First-principles data

DFT-r2SCAN run on W3Ir2B13 (space group P-6m2) finished: ΔEf = -0.24 eV per atom
DFT-r2SCAN run on ordered Na1.75Li0.25O (space group No. 131) finished: ΔEf = -1.40 eV per atom
DFT-r2SCAN run on TiIn2 (space group No. 139) finished: ΔEf = -0.06 eV per atom
rev-vdW-DF2 run on AgCO3 (space group No. 40) finished: ΔEf = -0.85 eV per atom
r²SCAN+U run on U3O8 (uranium(V,VI) oxide) (space group No. 63) finished: ΔEf = -3.37 eV per atom [measured: U3O8 (Amm2): formation enthalpy -854.4 kcal/mol (298 K, combustion calorimetry)]
DFT (LDA) run on CdZnSeTe (space group No. 160) finished: ΔEf = -0.42 eV per atom
r²SCAN+rVV10 run on LaZnNS (space group No. 160) finished: ΔEf = -1.40 eV per atom
r²SCAN+D4 run on Al2Zr3Te8Cl2 (space group No. 164) finished: ΔEf = -1.07 eV per atom
DFT-PBE run on CeScS2 (space group R-3m) finished: ΔEf = -1.96 eV per atom
optB88-vdW run on HfZr2N3 (space group I4/mmm) finished: ΔEf = -1.98 eV per atom
DFT-HSE06 run on cubic perovskite SrPdH3 finished: ΔEf = -0.56 eV per atom
PET-OMat-S (machine-learned potential) run on Nb3SnSe5S3, 2D form finished: ΔEf = -0.68 eV per atom